DFT results

Ag2Rh2La3Si4 (Immm) | r2SCAN | absorption cross section per unit volume of a small sphere in water from 400 to 700 nm: 18 μm²/μm³ | absorption cross section per unit volume of a small sphere in water from 700 to 1350 nm: 6.9 μm²/μm³
BiSnPd6 (P4/mmm) | r2SCAN | absorption cross section per unit volume of a small sphere in water from 400 to 700 nm: 12 μm²/μm³ | absorption cross section per unit volume of a small sphere in water from 700 to 1350 nm: 3.1 μm²/μm³